Calculated properties

- Ba2PdZrSe5 (Cmc21): r²SCAN+rVV10 formation energy relative to the convex hull 121 meV/atom, E$_{coh}$ 4.75 eV per atom, total density of states (TDOS) at E$_{F}$ 0.36 per eV per atom, bare Sommerfeld coefficient 7.65 mJ/(mol K²), ρ$_{calc}$ 5.93 g/cc